monoclinic TaNi3 by optB88-vdW → cell volume (Z = 4) 197.1 Å³
La2PdMgSb2O2 in P-4m2 by MACE-MPA-0 (machine-learned potential) → unit cell volume 170.9 Å³, number of atoms in the cell 8
CsTmP4O12·6H2O in C2/c by r²SCAN → volume of the unit cell 1583 Å³, number of atoms in the cell 144
scandium gallium aluminum nitride Sc2GaAlN4 in P4/mmm by GGA-PBE → cell volume V (8 atoms) 83.81 Å³
intermetallic LaRhPd2 in P4/mmm by GGA-PBE → cell volume V (4 atoms) 74.16 Å³
barium titanium tin oxide Ba2TiSnO6 in Fm-3m by LDA → conventional cell volume 521.5 Å³, number of atoms in the cell 40
zirconium iron phosphide ZrFe4P2 in P42/mnm by r2SCAN+rVV10 → unit cell volume (14 atoms) 177.9 Å³
SrCl2 (strontium chloride) in Pnnm by PET-OMat-S+D3(BJ) (machine-learned potential) → unit cell volume (6 atoms) 198.6 Å³, volume per atom 33.10 Å³
mercury cadmium telluride Hg2CdTe3 in I4/mmm by HSEsol → unit cell volume 323.2 Å³, number of formula units Z 2
intermetallic Mg6AlSn in P-6m2 by r²SCAN → conventional cell volume 171.3 Å³, number of formula units Z 1
MgS (magnesium sulfide) in P42/mnm by r²SCAN → volume of the unit cell 188.2 Å³, number of formula units Z 4
barium nickel palladium oxide Ba2NiPdO6 in R3 by PET-OMat-S (machine-learned potential) → unit cell volume (hexagonal axes, 30 atoms) 460.0 Å³, volume per atom 15.33 Å³